First-principles data

According to r2SCAN+rVV10, YPtTiTe₅ (space group No. 11) (remark: the magnetic order is undecided) has a maximum local moment m_max of 0.18 Bohr magnetons, a net magnetization of 0.00 T, a magnitude of the spin polarization at the Fermi level of 26 % and an energy by which FM order is favored over the best competing order of 0.0 meV per magnetic atom.